First-principles data

At the r2SCAN+rVV10 with HSE06 band edges level, the point defect V_Bi in Y₃Au₃Bi₄ [I4̄3d, #220] shows a zero phonon line (hole capture at charge 0) of 0.48 eV, a relaxation energy (hole capture at charge 0) of 0.06 eV, an emission peak if radiative (hole capture at charge 0) of 0.42 eV and an emission width at 300 K (hole capture at charge 0) of 0.13 eV.

According to r2SCAN+rVV10 with HSE06 band edges, the point defect O_As in ordered CdGe₀.₅Si₀.₅As₂ [I4̄, #82] has a zero phonon line (electron capture at charge 0) of 0.62 eV, a relaxation energy (electron capture at charge 0) of 0.41 eV, a mean phonon energy (electron capture at charge 0) of 25 meV, a lower bound on the Huang Rhys factor (electron capture at charge 0) of 16.3 and a classical barrier to nonradiative capture (electron capture at charge 0) of 0.03 eV.

According to r2SCAN with HSE06 band edges, the point defect N_O in CdSO₄·H₂O [P2₁/c, #14] (site 4e at 0.28 0.1 0.23) has a zero phonon line (electron capture at charge 0) of 3.50 eV, a relaxation energy (electron capture at charge 0) of 1.29 eV, a mean phonon energy (electron capture at charge 0) of 91 meV, a classical barrier to nonradiative capture (electron capture at charge 0) of 0.95 eV, an emission peak if radiative (electron capture at charge 0) of 2.21 eV and an emission width at 300 K (electron capture at charge 0) of 0.83 eV.

At the r2SCAN with HSE06 band edges level, Si on Zn's site in Ba2ZnSi2O7 [C2/c] (remark: further charges may be stable) shows a zero phonon line (hole capture at charge 0) of 4.32 eV, a relaxation energy (hole capture at charge 0) of 1.80 eV, a mean phonon energy (hole capture at charge 0) of 64 meV, a lower bound on the Huang Rhys factor (hole capture at charge 0) of 28.1, a classical barrier to nonradiative capture (hole capture at charge 0) of 0.89 eV and an emission peak if radiative (hole capture at charge 0) of 2.52 eV.

At the r2SCAN with HSE06 band edges level, Al on Mg's site in Mg3WO6 [R-3] shows a zero phonon line (hole capture at charge 0) of 3.92 eV, a relaxation energy (hole capture at charge 0) of 1.00 eV, a mean phonon energy (hole capture at charge 0) of 78 meV, a lower bound on the Huang Rhys factor (hole capture at charge 0) of 12.9, a classical barrier to nonradiative capture (hole capture at charge 0) of 2.12 eV and an emission peak if radiative (hole capture at charge 0) of 2.91 eV.

At the r2SCAN with HSE06 band edges level, C on N's site in Ba2VN3 [Cmce] (site 8e at 0.25 0.28 0.25) (remark: further charges may be stable) shows a zero phonon line (electron capture at charge 0) of 1.49 eV, a relaxation energy (electron capture at charge 0) of 0.43 eV, a mean phonon energy (electron capture at charge 0) of 58 meV and an emission peak if radiative (electron capture at charge 0) of 1.06 eV.

At the r2SCAN with HSE06 band edges level, the point defect F_Se in ordered AgAlSe₁.₅S₀.₅ [C2, #5] (site 2a at 0 0.71 0) shows a zero phonon line (hole capture at charge -1) of 1.37 eV, a relaxation energy (hole capture at charge -1) of 0.48 eV, a mean phonon energy (hole capture at charge -1) of 24 meV, a lower bound on the Huang Rhys factor (hole capture at charge -1) of 19.7, a classical barrier to nonradiative capture (hole capture at charge -1) of 0.41 eV and an emission peak if radiative (hole capture at charge -1) of 0.89 eV.

At the r2SCAN with HSE06 band edges level, the point defect Sn_Bi in bismuth oxide (Bi₂O₃) [P2₁/c, #14] (site 4e at 0.21 0.59 0.07) shows a zero phonon line (electron capture at charge 0) of 1.91 eV, a relaxation energy (electron capture at charge 0) of 0.99 eV, a mean phonon energy (electron capture at charge 0) of 43 meV, a lower bound on the Huang Rhys factor (electron capture at charge 0) of 22.8, a classical barrier to nonradiative capture (electron capture at charge 0) of 0.22 eV and an emission peak if radiative (electron capture at charge 0) of 0.93 eV.

At the r2SCAN with HSE06 band edges level, the point defect C_N in B1 aluminum nitride shows a zero phonon line (electron capture at charge 0) of 4.98 eV.

At the r2SCAN with HSE06 band edges level, the point defect S_F in CsAu₂F₇ [C2/c, #15] (site 4e at 0 0.68 0.25) shows a zero phonon line (hole capture at charge -1) of 3.22 eV, a relaxation energy (hole capture at charge -1) of 0.49 eV, a mean phonon energy (hole capture at charge -1) of 38 meV, a lower bound on the Huang Rhys factor (hole capture at charge -1) of 13.0, a classical barrier to nonradiative capture (hole capture at charge -1) of 3.78 eV and an emission peak if radiative (hole capture at charge -1) of 2.73 eV.

According to r2SCAN+rVV10 with HSE06 band edges, H vacancy in C7H10N2 [P21/c] (site 4e at 0.4 0.13 0.51) (remark: further charges may be stable) has a zero phonon line (electron capture at charge 0) of 2.41 eV, a relaxation energy (electron capture at charge 0) of 0.52 eV, a mean phonon energy (electron capture at charge 0) of 99 meV, a classical barrier to nonradiative capture (electron capture at charge 0) of 1.69 eV, an emission peak if radiative (electron capture at charge 0) of 1.88 eV and an emission width at 300 K (electron capture at charge 0) of 0.55 eV.

According to r2SCAN+rVV10 with HSE06 band edges, the point defect O_As in BeCdSn₂As₄ [I4̄, #82] has a zero phonon line (electron capture at charge 0) of 0.64 eV, a relaxation energy (electron capture at charge 0) of 0.39 eV, a mean phonon energy (electron capture at charge 0) of 25 meV, a lower bound on the Huang Rhys factor (electron capture at charge 0) of 15.8 and a classical barrier to nonradiative capture (electron capture at charge 0) of 0.04 eV.

At the r2SCAN with HSE06 band edges level, Cr on V's site in AlVO4 [P-1] (site 2i at 0.48 0.2 0.38) shows a zero phonon line (hole capture at charge 0) of 2.47 eV, a relaxation energy (hole capture at charge 0) of 0.97 eV, a mean phonon energy (hole capture at charge 0) of 92 meV, a lower bound on the Huang Rhys factor (hole capture at charge 0) of 10.6, a classical barrier to nonradiative capture (hole capture at charge 0) of 0.58 eV and an emission peak if radiative (hole capture at charge 0) of 1.50 eV.

At the r2SCAN+rVV10 with HSE06 band edges level, the point defect Fᵢ in SnB₂O₃F₂ [P31m, #157] shows a zero phonon line (electron capture at charge 0) of 3.96 eV, a relaxation energy (electron capture at charge 0) of 1.86 eV, an emission peak if radiative (electron capture at charge 0) of 2.10 eV and an emission width at 300 K (electron capture at charge 0) of 0.90 eV.

At the r2SCAN with HSE06 band edges level, the point defect V_S in ZnP₂S₆ [C2/c, #15] (site 8f at 0.13 0.29 0.1) (remark: further charges may be stable) shows a zero phonon line (electron capture at charge +2) of 1.78 eV, a relaxation energy (electron capture at charge +2) of 0.82 eV, a mean phonon energy (electron capture at charge +2) of 26 meV, a lower bound on the Huang Rhys factor (electron capture at charge +2) of 31.5, a classical barrier to nonradiative capture (electron capture at charge +2) of 0.28 eV and an emission peak if radiative (electron capture at charge +2) of 0.96 eV.

According to r2SCAN with HSE06 band edges, the point defect Cr_Hf in Hf₃GeO₈ [P4̄3m, #215] has a zero phonon line (electron capture at charge 0) of 3.86 eV, a relaxation energy (electron capture at charge 0) of 1.28 eV, a mean phonon energy (electron capture at charge 0) of 59 meV, a lower bound on the Huang Rhys factor (electron capture at charge 0) of 21.7, a classical barrier to nonradiative capture (electron capture at charge 0) of 1.29 eV and an emission peak if radiative (electron capture at charge 0) of 2.57 eV.